Simulation summary

r2SCAN+U run on MnVF4 (P21/c) finished: elastic tensor component C46 = -24.6 GPa
r2SCAN meta-GGA run on orthorhombic YCu₂In₅ (Immm, orthorhombic) finished: elastic tensor component C44 = 36.6 GPa, elastic tensor component C55 = 26.2 GPa, elastic tensor component C66 = 25.8 GPa
r2SCAN meta-GGA run on orthorhombic Ca₂AgAu₂Zn (Ibam, orthorhombic) finished: elastic tensor component C11 = 83.3 GPa, elastic tensor component C12 = 55.3 GPa, elastic tensor component C13 = 39.9 GPa, elastic tensor component C22 = 95.7 GPa, elastic tensor component C23 = 56.7 GPa, elastic tensor component C33 = 78.8 GPa
r2SCAN meta-GGA run on Nb3W3Mo2 (Immm) finished: elastic tensor component C44 = 81.3 GPa, elastic tensor component C55 = 84.2 GPa, elastic tensor component C66 = 137 GPa